Computed values

crystal, space group, functional, result
Zn5SSe4, "I-4, tetragonal", PET-MAD-S 1.6 (machine-learned potential), volume of the conventional unit cell 441.5 Å³; number of atoms in the cell 20
Ti3Pt, "Pm-3m, cubic", r2SCAN, volume of the conventional unit cell 64.54 Å³; number of formula units Z 1
SrSc2O4, Cmcm, r2SCAN+rVV10, volume of the conventional unit cell (Z = 4) 348.9 Å³
YTaO4, "P2_1, monoclinic", SevenNet-0+D3(BJ) (machine-learned potential), volume of the conventional unit cell 144.0 Å³; number of formula units Z 2; volume per atom 12.00 Å³
Mg2TiSiN4, "Pm, monoclinic", SevenNet-l3i5 (machine-learned potential), volume of the conventional unit cell 93.90 Å³; number of formula units Z 1; volume per atom 11.74 Å³
Bi2Sc2S3Te3, "Cm, monoclinic", PBE+D3(BJ), volume of the conventional unit cell 538.4 Å³; number of formula units Z 2; volume per atom 26.92 Å³
InBr, "Cmcm, orthorhombic", r2SCAN+rVV10, volume of the conventional unit cell (Z = 4) 248.9 Å³; volume per atom 31.11 Å³
ScYAl2N4, "P-42m, tetragonal", PBE, volume of the conventional unit cell (8 atoms) 107.3 Å³; volume per atom 13.42 Å³